Calculated properties

Compound & Space group & Functional & Result \\
\hline
Cr$_4$Ir$_5$Zn & P4/mmm & r²SCAN & plasma frequency 3.94 eV; Fermi velocity v$_F$ (rms) 2.89 ×10⁵ m/s; ρλ 10.6 ×10⁻¹⁶ Ω m²; minimum plasma frequency 2.52 eV; largest principal value of ω$_p$ 4.49 eV; best-axis ρλ 8.33 ×10⁻¹⁶ Ω m² \\
Co$_2$CuSi$_2$ & P4/mbm & r²SCAN & plasma frequency 3.49 eV; Fermi velocity v$_F$ (rms) 4.68 ×10⁵ m/s; ρλ 20.0 ×10⁻¹⁶ Ω m²; minimum plasma frequency 3.34 eV; largest principal value of ω$_p$ 3.77 eV; best-axis ρλ 16.5 ×10⁻¹⁶ Ω m² \\
Co$_2$AsTe$_2$ & P6$_3$/mmc & r2SCAN+rVV10 & plasma frequency 3.66 eV; Fermi velocity v$_F$ (rms) 4.54 ×10⁵ m/s; ρλ 17.1 ×10⁻¹⁶ Ω m²; minimum plasma frequency 2.35 eV; largest principal value of ω$_p$ 4.16 eV; best-axis ρλ 13.4 ×10⁻¹⁶ Ω m² \\
SrRh2PdGa4 & R-3m & r²SCAN & plasma frequency 4.42 eV; Fermi velocity v$_F$ (rms) 5.75 ×10⁵ m/s; ρλ 17.3 ×10⁻¹⁶ Ω m²; minimum plasma frequency 1.83 eV; largest principal value of ω$_p$ 5.26 eV; best-axis ρλ 12.8 ×10⁻¹⁶ Ω m² \\
Ca$_2$AgZn$_4$Al$_3$ & P$\bar{4}$m2 & r²SCAN & plasma frequency 5.98 eV; Fermi velocity v$_F$ (rms) 7.86 ×10⁵ m/s; ρλ 11.3 ×10⁻¹⁶ Ω m²; minimum plasma frequency 5.64 eV; largest principal value of ω$_p$ 6.14 eV; best-axis ρλ 10.3 ×10⁻¹⁶ Ω m² \\
Ba$_3$Zn$_3$Al & Cmcm & r²SCAN & plasma frequency 1.89 eV; Fermi velocity v$_F$ (rms) 2.85 ×10⁵ m/s; ρλ 41.4 ×10⁻¹⁶ Ω m²; minimum plasma frequency 1.19 eV; largest principal value of ω$_p$ 2.62 eV; best-axis ρλ 22.4 ×10⁻¹⁶ Ω m² \\
ScCo6Ge4Si2 & P6/mmm & r²SCAN & plasma frequency 3.44 eV; Fermi velocity v$_F$ (rms) 4.05 ×10⁵ m/s; ρλ 18.8 ×10⁻¹⁶ Ω m²; minimum plasma frequency 2.05 eV; largest principal value of ω$_p$ 5.21 eV; best-axis ρλ 8.64 ×10⁻¹⁶ Ω m² \\
CaRh3ZnGa & P-6m2 & r²SCAN & plasma frequency 4.43 eV; Fermi velocity v$_F$ (rms) 5.23 ×10⁵ m/s; ρλ 14.3 ×10⁻¹⁶ Ω m²; minimum plasma frequency 3.45 eV; largest principal value of ω$_p$ 5.92 eV; best-axis ρλ 9.29 ×10⁻¹⁶ Ω m² \\
HfTiPt$_2$ & Amm2 & r²SCAN & plasma frequency 3.49 eV; Fermi velocity v$_F$ (rms) 4.48 ×10⁵ m/s; ρλ 19.1 ×10⁻¹⁶ Ω m²; minimum plasma frequency 2.73 eV; largest principal value of ω$_p$ 4.38 eV; best-axis ρλ 12.6 ×10⁻¹⁶ Ω m² \\
MgTi2CrIr2Al2 & P-4m2 & r²SCAN & plasma frequency 1.23 eV; Fermi velocity v$_F$ (rms) 2.10 ×10⁵ m/s; ρλ 74.6 ×10⁻¹⁶ Ω m²; minimum plasma frequency 0.75 eV; largest principal value of ω$_p$ 1.41 eV; best-axis ρλ 57.6 ×10⁻¹⁶ Ω m² \\
Y$_4$MgTe$_5$ & I4/m & r2SCAN+rVV10 & plasma frequency 3.52 eV; Fermi velocity v$_F$ (rms) 5.14 ×10⁵ m/s; ρλ 22.4 ×10⁻¹⁶ Ω m²; minimum plasma frequency 2.95 eV; largest principal value of ω$_p$ 4.43 eV; best-axis ρλ 15.4 ×10⁻¹⁶ Ω m² \\
Ti$_3$Ni$_4$Ga$_2$ & P$\bar{3}$m1 & r²SCAN & plasma frequency 2.01 eV; Fermi velocity v$_F$ (rms) 1.59 ×10⁵ m/s; ρλ 21.6 ×10⁻¹⁶ Ω m²; minimum plasma frequency 1.96 eV; largest principal value of ω$_p$ 2.12 eV; best-axis ρλ 20.8 ×10⁻¹⁶ Ω m² \\
Hf6RhAl2 & P-62m & r²SCAN & plasma frequency 3.72 eV; Fermi velocity v$_F$ (rms) 3.52 ×10⁵ m/s; ρλ 13.8 ×10⁻¹⁶ Ω m²; minimum plasma frequency 2.19 eV; largest principal value of ω$_p$ 5.64 eV; best-axis ρλ 6.84 ×10⁻¹⁶ Ω m² \\
Ba$_5$Pt & Pmma & r²SCAN & plasma frequency 1.66 eV; Fermi velocity v$_F$ (rms) 2.50 ×10⁵ m/s; ρλ 48.8 ×10⁻¹⁶ Ω m²; minimum plasma frequency 1.06 eV; largest principal value of ω$_p$ 2.12 eV; best-axis ρλ 31.8 ×10⁻¹⁶ Ω m² \\
FeGaGe & Fddd & r²SCAN & plasma frequency 3.34 eV; Fermi velocity v$_F$ (rms) 3.96 ×10⁵ m/s; ρλ 18.9 ×10⁻¹⁶ Ω m²; minimum plasma frequency 2.23 eV; largest principal value of ω$_p$ 4.33 eV; best-axis ρλ 11.9 ×10⁻¹⁶ Ω m² \\
MgZn$_2$In & Amm2 & r²SCAN & plasma frequency 8.07 eV; Fermi velocity v$_F$ (rms) 13.1 ×10⁵ m/s; ρλ 10.3 ×10⁻¹⁶ Ω m²; minimum plasma frequency 6.53 eV; largest principal value of ω$_p$ 9.30 eV; best-axis ρλ 8.18 ×10⁻¹⁶ Ω m² \\
Rh$_7$In & Fm$\bar{3}$m & r²SCAN & plasma frequency 7.20 eV; Fermi velocity v$_F$ (rms) 5.36 ×10⁵ m/s; ρλ 5.35 ×10⁻¹⁶ Ω m² \\
La$_2$CuAu$_3$ & Fmmm & r²SCAN & plasma frequency 4.46 eV; Fermi velocity v$_F$ (rms) 5.26 ×10⁵ m/s; ρλ 14.1 ×10⁻¹⁶ Ω m²; minimum plasma frequency 3.70 eV; largest principal value of ω$_p$ 4.92 eV; best-axis ρλ 11.8 ×10⁻¹⁶ Ω m² \\
ScPd$_4$ & Imma & r²SCAN & plasma frequency 4.05 eV; Fermi velocity v$_F$ (rms) 4.28 ×10⁵ m/s; ρλ 14.9 ×10⁻¹⁶ Ω m²; minimum plasma frequency 3.06 eV; largest principal value of ω$_p$ 5.08 eV; best-axis ρλ 9.97 ×10⁻¹⁶ Ω m² \\
La$_8$Zn & I4/mmm & r²SCAN & plasma frequency 3.31 eV; Fermi velocity v$_F$ (rms) 3.24 ×10⁵ m/s; ρλ 15.5 ×10⁻¹⁶ Ω m²; minimum plasma frequency 3.00 eV; largest principal value of ω$_p$ 3.87 eV; best-axis ρλ 11.8 ×10⁻¹⁶ Ω m² \\
VNi$_3$Zn$_2$ & P4/mmm & r²SCAN & plasma frequency 5.08 eV; Fermi velocity v$_F$ (rms) 4.42 ×10⁵ m/s; ρλ 9.22 ×10⁻¹⁶ Ω m²; minimum plasma frequency 5.02 eV; largest principal value of ω$_p$ 5.20 eV; best-axis ρλ 8.96 ×10⁻¹⁶ Ω m² \\
Ca3ZnIn3 & C2/m & r²SCAN & plasma frequency 3.38 eV; Fermi velocity v$_F$ (rms) 4.80 ×10⁵ m/s; ρλ 22.1 ×10⁻¹⁶ Ω m²; minimum plasma frequency 2.14 eV; largest principal value of ω$_p$ 4.87 eV; best-axis ρλ 11.4 ×10⁻¹⁶ Ω m² \\
Ca$_3$Pd$_3$Zn$_2$ & Cmcm & r²SCAN & plasma frequency 3.86 eV; Fermi velocity v$_F$ (rms) 5.79 ×10⁵ m/s; ρλ 20.9 ×10⁻¹⁶ Ω m²; minimum plasma frequency 2.93 eV; largest principal value of ω$_p$ 4.51 eV; best-axis ρλ 17.2 ×10⁻¹⁶ Ω m² \\
ScHfRu & Amm2 & r²SCAN & plasma frequency 3.84 eV; Fermi velocity v$_F$ (rms) 4.24 ×10⁵ m/s; ρλ 14.9 ×10⁻¹⁶ Ω m²; minimum plasma frequency 3.19 eV; largest principal value of ω$_p$ 4.33 eV; best-axis ρλ 11.4 ×10⁻¹⁶ Ω m² \\
La$_3$Ga$_4$Si$_2$ & C2/m & r²SCAN & plasma frequency 3.36 eV; Fermi velocity v$_F$ (rms) 5.85 ×10⁵ m/s; ρλ 26.2 ×10⁻¹⁶ Ω m²; minimum plasma frequency 2.71 eV; largest principal value of ω$_p$ 3.69 eV; best-axis ρλ 22.3 ×10⁻¹⁶ Ω m² \\
La2Rh5Zn2Sn & P4/mbm & r²SCAN & plasma frequency 3.68 eV; Fermi velocity v$_F$ (rms) 4.72 ×10⁵ m/s; ρλ 18.4 ×10⁻¹⁶ Ω m²; minimum plasma frequency 2.88 eV; largest principal value of ω$_p$ 4.90 eV; best-axis ρλ 11.0 ×10⁻¹⁶ Ω m² \\
Y$_4$Pd$_2$Zn & R$\bar{3}$m & r²SCAN & plasma frequency 3.35 eV; Fermi velocity v$_F$ (rms) 4.17 ×10⁵ m/s; ρλ 19.1 ×10⁻¹⁶ Ω m²; minimum plasma frequency 3.29 eV; largest principal value of ω$_p$ 3.47 eV; best-axis ρλ 18.1 ×10⁻¹⁶ Ω m² \\
La6Ga2Bi & Immm & r²SCAN & plasma frequency 1.39 eV; Fermi velocity v$_F$ (rms) 1.83 ×10⁵ m/s; ρλ 52.5 ×10⁻¹⁶ Ω m²; minimum plasma frequency 1.27 eV; largest principal value of ω$_p$ 1.44 eV; best-axis ρλ 46.2 ×10⁻¹⁶ Ω m² \\
Na$_2$MnScS$_4$ & P2/m & r²SCAN & plasma frequency 1.34 eV; Fermi velocity v$_F$ (rms) 2.72 ×10⁵ m/s; ρλ 78.9 ×10⁻¹⁶ Ω m²; minimum plasma frequency 0.79 eV; largest principal value of ω$_p$ 1.74 eV; best-axis ρλ 49.3 ×10⁻¹⁶ Ω m² \\
NbMoRh$_6$ & P4/mmm & r²SCAN & plasma frequency 5.20 eV; Fermi velocity v$_F$ (rms) 5.11 ×10⁵ m/s; ρλ 9.88 ×10⁻¹⁶ Ω m²; minimum plasma frequency 4.90 eV; largest principal value of ω$_p$ 5.35 eV; best-axis ρλ 9.41 ×10⁻¹⁶ Ω m² \\
Y$_3$RhIr$_2$ZnIn$_2$ & Amm2 & r²SCAN & plasma frequency 3.14 eV; Fermi velocity v$_F$ (rms) 3.33 ×10⁵ m/s; ρλ 18.9 ×10⁻¹⁶ Ω m²; minimum plasma frequency 2.78 eV; largest principal value of ω$_p$ 3.62 eV; best-axis ρλ 13.1 ×10⁻¹⁶ Ω m² \\
ScTi$_3$Ni$_4$ & R$\bar{3}$m & r²SCAN & plasma frequency 2.85 eV; Fermi velocity v$_F$ (rms) 2.56 ×10⁵ m/s; ρλ 16.8 ×10⁻¹⁶ Ω m²; minimum plasma frequency 2.26 eV; largest principal value of ω$_p$ 3.11 eV; best-axis ρλ 14.8 ×10⁻¹⁶ Ω m² \\